Cu₂ZrSSeTe (#12), (0 0 1) facet, 21.1 Å thick film | r²SCAN | surface EA 4.02 eV
ZnScRhO₄ (#74), (0 0 1) facet, terminated by a half layer of Rh₂O₄, with Zn beneath, from the bulk band edges | HSE06 | surface EA 4.26 eV
scheelite lutetium niobate, (0 0 1) facet, 10.7 Å thick film | HSE06 | surface EA 3.10 eV
LaMn₄O(BO₃)₃ (#8), (0 1 0) facet, O-terminated, with B beneath, from the bulk band edges | r2SCAN+U | surface EA 3.80 eV
Mg₃ZnO₄ (#123), (1 1 1) facet, terminated by a half layer of ZnO, with MgO beneath, from the bulk band edges | r²SCAN | surface EA 1.43 eV
alpha-BaZn₂As₂ (#62), (0 0 1) facet, Ba-terminated, with As beneath, from the bulk band edges | r²SCAN | surface EA 2.48 eV
InWO₄ (#14), (1 1 -1) facet, O-terminated, with O and In₂W₂O₄ beneath, from the bulk band edges | r2SCAN+U | surface EA 4.55 eV
Ba₈Bi₄OF₂ (#139), (1 0 1) facet, Ba-terminated, with Bi, Ba and F beneath, from the bulk band edges | r2SCAN+rVV10 | surface EA 2.04 eV